formula  symmetry  functional  energy at which direct absorption first reaches 1 per micrometre [eV]  calculated optical absorption onset relative to Eg [eV]  energy at which direct absorption first reaches 10 per micrometre [eV]  α at 589 nm (direct transitions only) [per μm]  ideal solar cell efficiency for a 0.5 μm thick absorber with direct absorption only [%]
Ra2PuO2(PO4)2  C2/m  r²SCAN shifted to the HSE06 gap  3.30  0.24  3.55  0.00  2.4
K2GeSe4  P2_1/c  r²SCAN+rVV10 shifted to the HSE06 gap  2.79  0.07  2.94  0.00  7.0